DFT results

- Zn3Sb6Se2S (Cm, #8): r²SCAN+D3(BJ) formation energy -0.3 eV per atom
- Hf3TaAl2C2 (hafnium tantalum aluminum carbide) (P3m1, #156): r2SCAN meta-GGA formation energy -0.7 eV per atom
- Tl4Ce3InSe8 (thallium cerium indium selenide) (R-3m, #166): r²SCAN+rVV10 formation energy -1.3 eV per atom
- AgBS2 (Ima2): r²SCAN+rVV10 formation energy -0.4 eV per atom
- CaBiFeO4 (calcium bismuth iron oxide) (Pbca, #61): r²SCAN+U formation energy -2.1 eV per atom
- Gd2Te2Se (R-3m): r2SCAN meta-GGA formation energy -1.7 eV per atom
- SrMg2PtGe (I4mm): DFT (PBEsol) formation energy -0.6 eV per atom
- Al4BSb5 (R3m, #160): LAK (remark: doubtful: it includes the strain energy of another functional's geometry) formation energy 0.0 eV per atom